Simulation summary

tetragonal La2NiAu3Al4 in P-4m2 / r2SCAN / principal EFG component V_zz at the La site 6.04 ×10²¹ V/m² / asymmetry parameter η of the La EFG tensor 0.01 / magnitude of the La quadrupole coupling constant 30.1 MHz / highest ν_NQR(La) 6.45 MHz / principal EFG component V_zz at the Ni site -0.49 ×10²¹ V/m² / asymmetry parameter η of the Ni EFG tensor 0.00
orthorhombic Mo2As2P in Imm2, ordered Imm2 structure with 10% unlike-atom pairs / HSE06 / electronic density of states near the Fermi level (within about 0.4 eV) 0.207 states/eV per atom
cubic Y3AsN4 in I-43m / r2SCAN / volume 14 Å³ per atom
defect chalcopyrite manganese thiogallate / r2SCAN / largest atom-resolved magnetic moment 4.21 Bohr magnetons / μ_0M 0.00 T / energy of the lowest non-ferromagnetic order relative to the ferromagnetic state -7 meV per magnetic atom